First-principles data

formula & symmetry & system & method & remark & result \\
\hline
AlWO4 & C2/m & Vac_O defect, Wyckoff site 8j, x = 0.15, y = 0.25, z = 0.3, optimal growth conditions for forming the defect & r²SCAN with HSE06 band edges & further charges may be stable & E_form at the VBM (q = +2) -0.73 eV \\
Na4HgP2 & R-3m & H_i defect, growth conditions most conducive to defect formation & r²SCAN+rVV10 with HSE06 band edges & - & E_form at the VBM (q = +1) 0.34 eV; E_form at the VBM (q = -1) 2.47 eV \\
AgCuCdSiSe4 & I-4 & Ag_Cd defect, growth conditions most conducive to defect formation & r²SCAN with HSE06 band edges & - & E_form at the VBM (q = 0) 0.77 eV; E_form at the VBM (q = -1) 0.87 eV \\
Be2TeS & I-42d & Al on Be's site, in the growth that favours it most & r²SCAN with HSE06 band edges & - & E_form at the VBM (q = +1) -0.98 eV; E_form at the VBM (q = 0) 1.86 eV; E_form at the VBM (q = -1) 4.78 eV \\
NaSn2(PO4)3 & R-3c & Na vacancy, in the growth that favours it most & r²SCAN with HSE06 band edges & - & E_form at the VBM (q = 0) 2.79 eV; E_form at the VBM (q = -1) 2.99 eV \\
LiTlNd2Mo4O16 & C2/c & H_i defect, growth conditions most conducive to defect formation & r²SCAN with HSE06 band edges & - & E_form at the VBM (q = +1) -1.40 eV; E_form at the VBM (q = 0) 1.15 eV; E_form at the VBM (q = -1) 4.88 eV \\
Sr2BiScO6 & P21/c & Vac_O defect, Wyckoff site 4e at 0.25, 0.71, 0.04, growth conditions giving the lowest defect formation energy & r²SCAN with HSE06 band edges & further charges may be stable & E_form at the VBM (q = +2) -2.58 eV; E_form at the VBM (q = +1) -0.67 eV; E_form at the VBM (q = 0) 1.30 eV \\
RbLiHfS3 & Cmcm & N_S defect, 8f (0, 0.38, 0.54), growth conditions giving the lowest defect formation energy & r²SCAN with HSE06 band edges & - & E_form at the VBM (q = +2) 0.72 eV; E_form at the VBM (q = +1) 1.18 eV; E_form at the VBM (q = -1) 2.78 eV \\